{"formula": "SrCuSe₂ (strontium copper selenide)", "sg": "#63", "xc": "PBEsol+DMFT", "electronic specific heat coefficient [mJ/(mol K²)]": 1.212}